Computed values

crystal  symmetry  functional  result
tetragonal LaIr$_{2}$SnAs (lanthanum iridium tin arsenide)  P4/nmm, No. 129  r2SCAN  electrons per atom (filled shells, La 5d) 2.1; band centre from the Fermi level (filled shells, La 5d) -2.77 eV; electrons per atom (filled shells, La 4f) 0.2; band centre from the Fermi level (filled shells, La 4f) -1.87 eV; electrons per atom (filled shells, Ir 5d) 8.1; band centre from the Fermi level (filled shells, Ir 5d) -2.82 eV
HoCr2Al20  Fd-3m  r2SCAN  electrons per atom (filled shells, Ho 5d) 2.6; band centre from the Fermi level (filled shells, Ho 5d) -3.06 eV; electrons per atom (filled shells, Cr 3d) 5.6; band centre from the Fermi level (filled shells, Cr 3d) -2.26 eV; electrons per atom (filled shells, Al 3p) 2.1; band centre from the Fermi level (filled shells, Al 3p) -4.44 eV
CeI2F  P6_3/mmc  r2SCAN+rVV10  electrons per atom (filled shells, F 2p) 5.5; band centre from the valence band top (filled shells, F 2p) -6.17 eV
orthorhombic Mn$_{2}$InO$_{5}$ (manganese indium oxide)  Cmcm, No. 63  r2SCAN+U  electrons per atom (filled shells, Mn 3d) 4.8; band centre from the Fermi level (filled shells, Mn 3d) -4.74 eV; electrons per atom (filled shells, In 5s) 0.5; band centre from the Fermi level (filled shells, In 5s) -6.65 eV; electrons per atom (filled shells, In 5p) 0.7; band centre from the Fermi level (filled shells, In 5p) -5.15 eV